First-principles data

Compound; Space group; System; Method; Remark; Result; measured
Al₂Ga₃N₅; R3m; -; r2SCAN; -; "frequency of the lowest Γ-point optical mode (negative values denote imaginary frequencies) 95.03 cm^-1; Tr(κL)/3 at 300 K 127.3 W/(m·K); lattice contribution to the thermal conductivity normal to the c axis at 300 K 149.5 W/(m·K); average κL at 300 K (isotopically pure) 139.4 W/(m·K)"; Al0.4Ga0.6N (alloy, P63mc): thermal conductivity 25 W/(m K) (300 K, 0.7 um thick HVPE film on sapphire, 3-omega)
MnSe₅Zn₄; I4̄; -; r2SCAN+rVV10; -; bulk modulus B 65 GPa; -
MgO; P42/mnm; -1% uniaxial strain along [110]; r2SCAN; -; "a-axis lattice constant 5.462 Å; unit-cell parameter c 3.278 Å; calculated density 2.737 g cm⁻³; average nearest-neighbor distance ⟨dNN⟩ 1.947 Å; shortest center-to-vertex distance in the Mg coordination polyhedron 1.944 Å; maximum distance from Mg to its first-shell neighbors 1.989 Å"; unstrained MgO (periclase, Fm-3m): density 3.58 g/cm³ (298 K)
C₂NTi₆; P4₂/mnm; -; r2SCAN; -; "bare Drude plasma energy 3.75 eV; lowest principal unscreened plasma frequency 3.53 eV; energy of the lowest-lying plasmon 15.12 eV; solar absorptance αs (opaque) 51 %; daylight transmittance of a 10 nm film 29 %; hyperbolic spectral bandwidth Δ(ħω) 0.00 eV"; -
Co₂FeSn₃(1 0 0) surface; Pmma; -; r2SCAN; -; work function 4.1 eV; -
Y3Ni8In; R3m; -; r2SCAN; -; "Y-4d N(EF) per eV per Y atom 0.41; Ni-3d N(EF) per eV per Ni atom 0.68; In-5s N(EF) per eV per In atom 0.055; In-5p N(EF) per eV per In atom 0.55"; -
CaCo2AsN; Cmcm; -; r2SCAN; -; "d(log moment)/d(log volume) 2.26; bulk modulus (K) 111 GPa"; -
Cs₂B₁₂H₁₂ (cesium dodecahydro-closo-dodecaborate); Fm3̄; -; r2SCAN; without LO-TO splitting; ω_max(Γ) 2587 cm^-1; -
tetragonal Bi₂O₂Te(101)/cubic AlP(110) heterostructure; -; -; r2SCAN+rVV10 with HSE06 band edges; -; valence band offset of Bi₂O₂Te with respect to AlP 0.69 eV; -
Al₃GaO₆; R3; temperature: 300, grain: 20, mass of: Ga, mass: 27.0; Boltzmann equation in r2SCAN, with Ga's mass set to 27; -; "coherence fraction κC/(κP + κC) at 300 K from r2SCAN BTE calculations with one element's mass modified 2.18 %; four-phonon scattering fraction for heat-carrying modes at 300 K from the Boltzmann transport equation with r2SCAN and an altered atomic mass for one element 3.1 %; phonon MFP at 50% κL accumulation at 300 K from the r2SCAN BTE with the atomic mass of one element modified 49.0 nm; BTE-calculated LTC along the a axis at 300 K using r2SCAN with one element assigned a different mass 26.16 W/(m·K); κl,b (300 K, BTE, r2SCAN, mass substitution on one element) 26.16 W/(m·K); lattice thermal conductivity along the c axis at 300 K (BTE, r2SCAN, one element's mass modified) 27.36 W/(m·K)"; -
Ga₄La₂Pt₃Sc; P4̄m2; -; r2SCAN; -; "electron occupation of the 5d subshell per lanthanum atom 2.1; centroid of the occupied La 5d PDOS (EF = 0) -2.43 eV; electron occupation of the 4f subshell per lanthanum atom 0.2; centroid of the occupied La 4f PDOS (EF = 0) -1.78 eV; electron occupation of the 3d subshell per scandium atom 1.7; centroid of the occupied Sc 3d PDOS (EF = 0) -1.72 eV"; -
MgMn3SeTe3; Amm2; -; PBEsol; not the ground state; largest on-site spin moment 4.242 Bohr magnetons; -
Cu₂NiO₄Ti; C2/c; -; r2SCAN+U; -; calculated Eg^dir 1.57 eV; -
NiAs-type IrSb(213̄0) surface; -; -; PBEsol; -; work function 4.9 eV; -
CsLiPr₂S₄; Cmcm; -; r2SCAN+rVV10; 4f levels left out; calculated Eg^dir 2.12 eV; -
Ag₂In₂S₅Zn; Cm; -; DD-RSH-CAM with spin-orbit coupling; -; offset of the lowest direct gap above the band gap calculated with DD-RSH-CAM 0.00 eV; -